Calculated properties

Calculations on CdSnF6 in R-3 (at 300 K) with r2SCAN yield a lattice thermal conductivity of 2.4 W/(m K), an isotopically pure lattice thermal conductivity of 2.4 W/(m K), a lattice thermal conductivity in 100 nm grains of 2.0 W/(m K), a lattice thermal diffusivity of 1.0 mm²/s, an isochoric heat capacity of 2.34 MJ/(m³ K) and a heat capacity weighted anharmonic linewidth percent of frequency of 5.1.

Calculations on MoSnGaO6 in No. 102 (at T = 300 K) with r²SCAN+U yield a lattice thermal conductivity (a) of 14 W/(m K), a lattice thermal conductivity (b) of 14 W/(m K) and a lattice thermal conductivity (c) of 15 W/(m K).

With r²SCAN+rVV10, we obtain for ordered GeSe0.25S0.75 in No. 2 (at T = 600 K) a lattice thermal conductivity of 2.0 W/(m K), an isotopically pure lattice thermal conductivity of 2.0 W/(m K), a lattice thermal conductivity in 100 nm grains of 1.7 W/(m K), a lattice thermal diffusivity of 1.1 mm²/s, an isochoric heat capacity of 1.87 MJ/(m³ K) and a heat capacity weighted anharmonic linewidth percent of frequency of 3.0.

Calculations on ZrCuSiAs-type ZnLaAsO in No. 129 (at T = 300 K) with r2SCAN yield a lattice thermal conductivity (a) of 7.6 W/(m K), a lattice thermal conductivity (b) of 7.6 W/(m K) and a lattice thermal conductivity (c) of 3.2 W/(m K).